At the r²SCAN level, scandium monosilicate (Sc2SiO5) (space group I4_1/amd, tetragonal) shows an average Sc Bader charge of 2.14 e, an average Si Bader charge of 3.32 e and an average O Bader charge of -1.52 e.
According to r²SCAN, Li5AuO4 (space group C2/m, monoclinic) has an average Li Bader charge of 0.89 e, an average Au Bader charge of 0.98 e and an average O Bader charge of -1.35 e.
According to r2SCAN+rVV10, Sr6PN2I3 (space group C2/m, monoclinic) has an average Sr Bader charge of 1.42 e, an average P Bader charge of -2.01 e, an average N Bader charge of -2.02 e and an average I Bader charge of -0.83 e.
According to r²SCAN, Na3Cu3As2 (space group R-3m) has an average Na Bader charge of 0.83 e, an average Cu Bader charge of -0.07 e and an average As Bader charge of -1.14 e.
At the r²SCAN level, MgCdSi2As4 (space group I-4, tetragonal) shows an average Mg Bader charge of 1.60 e, an average Cd Bader charge of 0.57 e, an average Si Bader charge of 1.36 e and an average As Bader charge of -1.22 e.
According to r2SCAN+rVV10, Pb3SnTe4 (space group Pm-3m, cubic) has an average Pb Bader charge of 0.76 e, an average Sn Bader charge of 0.71 e and an average Te Bader charge of -0.74 e.
According to r²SCAN, FrBa2Nb3O10 (space group P4/mmm, tetragonal) has an average Fr Bader charge of 0.92 e, an average Ba Bader charge of 1.59 e, an average Nb Bader charge of 2.81 e and an average O Bader charge of -1.25 e.
At the r²SCAN level, CaSiF6·2H2O (space group P2_1/c, monoclinic) shows an average Ca Bader charge of 1.72 e, an average H Bader charge of 0.63 e, an average Si Bader charge of 3.42 e, an average O Bader charge of -1.24 e and an average F Bader charge of -0.87 e.